DFT results

According to DFT (r2SCAN), CoMn2O6 (cobalt manganese oxide) (P4_2/mnm, no. 136) has a volume of the unit cell of 160.9 Å³, a number of atoms in the cell of 18 and a volume per atom of 8.940 Å³.

At the PBE+D3 level, K2AuP (potassium gold phosphide) (Cmcm, no. 63) shows a unit cell volume of 446.8 Å³ and a number of formula units Z of 4.

At the DFT (PBEsol) level, W2RuPt intermetallic (Pmmm, no. 47) shows a conventional cell volume (Z = 1) of 59.19 Å³ and a volume per atom of 14.80 Å³.

According to DFT (r2SCAN), CuPd (P-6m2) has a unit cell volume (Z = 1) of 26.89 Å³ and a volume per atom of 13.45 Å³.

At the hybrid DFT (HSE06) level, Hf3VO8 (hafnium vanadium oxide) (Immm, no. 71) shows a cell volume V of 284.4 Å³ and a number of atoms in the cell of 24.

At the r2SCAN+rVV10 level, C14H12N2O2 (Pc, no. 7) shows a volume of the unit cell (Z = 2) of 561.0 Å³ and a volume per atom of 9.350 Å³.

At the DFT (PBE) level, B2 CuZn shows a volume of the unit cell (Z = 1) of 26.07 Å³.

At the DFT (PBE) level, Co4ZnPb intermetallic (P-6m2, no. 187) shows a unit cell volume (6 atoms) of 82.56 Å³.

At the DFT (r2SCAN) level, RuIr intermetallic (R-3m, no. 166) shows a unit cell volume (hexagonal axes) of 166.3 Å³ and a number of formula units Z of 6.

At the PET-OMat-S (machine-learned potential) level, Lu4Pd3PtBi4 intermetallic (P-43m, no. 215) shows a volume of the unit cell of 295.4 Å³, a number of atoms in the cell of 12 and a volume per atom of 24.62 Å³.

According to DFT (PBEsol), Li2SiO3 (Cmc2_1, no. 36) has a volume of the unit cell (24 atoms) of 235.9 Å³.

At the r2SCAN+D3(BJ) level, YFI2 (P6_3/mmc, no. 194) shows a conventional cell volume (8 atoms) of 225.2 Å³ and a volume per atom of 28.14 Å³.